Simulation summary

- Y2Co(SO4)2(TeO3)2 (P-1): r2SCAN+U spin-spiral energy gain over the lowest collinear state 0.0 meV per magnetic atom, spin-spiral turn angle between the closest neighbors that turn, measured from collinear alignment 0.00 °, turn angle per unit length of the magnetic spiral 0 ° per nm
- VMg2O3 (No. 12): r2SCAN+U spin-spiral energy gain over the lowest collinear state 0.0 meV per magnetic atom, spin-spiral turn angle between the closest neighbors that turn, measured from collinear alignment 0.00 °, turn angle per unit length of the magnetic spiral 0 ° per nm